When trigonal phosphorus(III) iodide (PI₃) (P3̄1m, No. 162) is calculated with r2SCAN+rVV10, the electron density of states mass is 2.2 m_e, the effective density of conduction states at 300 K is 8.4e+19 per cm³, the distance to the next conduction band is 0.00 eV, the hole mass is 1.1 m_e, the hole density of states mass is 3.8 m_e and the effective density of valence states at 300 K is 1.8e+20 per cm³.

When orthorhombic UNb₃O₁₀ (Fddd, No. 70) is calculated with r2SCAN+U, the electron density of states mass is 1.7 m_e, the effective density of conduction states at 300 K is 5.7e+19 per cm³, the distance to the next conduction band of its spin is 0.18 eV, the distance to the conduction bottom of the other spin is 0.01 eV, the hole density of states mass is 17 m_e and the effective density of valence states at 300 K is 1.8e+21 per cm³.

When rhombohedral Na₄Cr₃NpS₈ (R3̄m, No. 166) is calculated with r²SCAN, the electron density of states mass is 3.2 m_e, the effective density of conduction states at 300 K is 1.5e+20 per cm³, the distance to the next conduction band of its spin is 0.11 eV, the hole mass is 25 m_e, the hole density of states mass is 15 m_e and the effective density of valence states at 300 K is 1.4e+21 per cm³.

When monoclinic Ga₄GeSe₇ (Pc, No. 7) is calculated with r2SCAN+rVV10, the electron density of states mass is 0.34 m_e, the effective density of conduction states at 300 K is 4.9e+18 per cm³, the distance to the next conduction band is 0.13 eV, the hole mass is 2.3 m_e, the hole density of states mass is 3.8 m_e and the effective density of valence states at 300 K is 1.8e+20 per cm³.

We ran r2SCAN+rVV10 on monoclinic K₂PaSe₃ (C2/m, No. 12) and found that its electron density of states mass is 13 m_e, its effective density of conduction states at 300 K is 1.1e+21 per cm³, its distance to the next conduction band of its spin is 0.00 eV, its hole density of states mass is 31 m_e, its effective density of valence states at 300 K is 4.2e+21 per cm³ and its distance to the next valence band of its spin is 1.85 eV.

We ran r²SCAN on rhombohedral ordered Na₀.₃₇₅Li₀.₆₂₅Br (R3̄m, No. 166) and found that its electron density of states mass is 0.35 m_e, its effective density of conduction states at 300 K is 5.2e+18 per cm³, its distance to the next conduction band is 1.01 eV, its hole mass is 2.0 m_e, its hole density of states mass is 7.4 m_e and its effective density of valence states at 300 K is 5e+20 per cm³.

When monoclinic KPrSiSe₄ (P2₁, No. 4) is calculated with r2SCAN+rVV10, the electron density of states mass is 2.1 m_e, the effective density of conduction states at 300 K is 7.7e+19 per cm³, the distance to the next conduction band is 0.42 eV, the hole mass is 0.83 m_e, the hole density of states mass is 2.3 m_e and the effective density of valence states at 300 K is 8.7e+19 per cm³.

When Ac3Al2VO9 (P-3m1) is calculated with r2SCAN+U, the electron density of states mass is 6.8 m_e, the effective density of conduction states at 300 K is 4.5e+20 per cm³, the distance to the next conduction band of its spin is 1.11 eV, the hole mass is 7.4 m_e, the hole density of states mass is 7.4 m_e and the effective density of valence states at 300 K is 5e+20 per cm³.

We ran r2SCAN+rVV10 on TiSnO3 (I4/m) and found that its electron density of states mass is 1.3 m_e, its effective density of conduction states at 300 K is 3.9e+19 per cm³, its distance to the next conduction band is 0.73 eV, its hole mass is 0.87 m_e, its hole density of states mass is 0.89 m_e and its effective density of valence states at 300 K is 2.1e+19 per cm³.

When C14H26N2O10 (P1) is calculated with r2SCAN+rVV10, the electron density of states mass is 15 m_e, the effective density of conduction states at 300 K is 1.5e+21 per cm³, the distance to the next conduction band is 0.16 eV, the hole mass is 5.2 m_e, the hole density of states mass is 6.0 m_e and the effective density of valence states at 300 K is 3.7e+20 per cm³.

We ran r2SCAN+rVV10 on monoclinic PbOsBr₆ (C2/c, No. 15) and found that its electron density of states mass is 7.0 m_e, its effective density of conduction states at 300 K is 4.6e+20 per cm³, its distance to the next conduction band of its spin is 0.00 eV, its hole mass is 5.6 m_e, its hole density of states mass is 5.1 m_e and its effective density of valence states at 300 K is 2.9e+20 per cm³.

We ran r2SCAN+rVV10 on triclinic C₉H₁₃AgBr₂N₄S (P1̄, No. 2) and found that its electron density of states mass is 8.7 m_e, its effective density of conduction states at 300 K is 6.4e+20 per cm³, its distance to the next conduction band is 0.00 eV, its hole mass is 16 m_e, its hole density of states mass is 8.0 m_e and its effective density of valence states at 300 K is 5.7e+20 per cm³.

When tetragonal La₂PdO₄ (P4/ncc, No. 130) is calculated with r²SCAN, the electron density of states mass is 5.5 m_e, the effective density of conduction states at 300 K is 3.2e+20 per cm³, the distance to the next conduction band is 0.00 eV, the hole mass is 1.3 m_e, the hole density of states mass is 5.2 m_e and the effective density of valence states at 300 K is 3e+20 per cm³.

When orthorhombic RbBe₂PH₂ (Cmcm, No. 63) is calculated with r²SCAN, the electron density of states mass is 0.61 m_e, the effective density of conduction states at 300 K is 1.2e+19 per cm³, the distance to the next conduction band is 1.02 eV, the hole mass is 1.2 m_e, the hole density of states mass is 1.6 m_e and the effective density of valence states at 300 K is 5.1e+19 per cm³.

We ran r2SCAN+U on trigonal BaMnTeO₆ (P312, No. 149) and found that its electron density of states mass is 11 m_e, its effective density of conduction states at 300 K is 9.2e+20 per cm³, its distance to the next conduction band of its spin is 0.12 eV, its hole mass is 17 m_e, its hole density of states mass is 14 m_e and its effective density of valence states at 300 K is 1.3e+21 per cm³.

We ran r2SCAN+rVV10 on NaTaBr6 (R-3) and found that its electron density of states mass is 5.0 m_e, its effective density of conduction states at 300 K is 2.8e+20 per cm³, its distance to the next conduction band is 0.10 eV, its hole mass is 2.5 m_e, its hole density of states mass is 5.8 m_e and its effective density of valence states at 300 K is 3.5e+20 per cm³.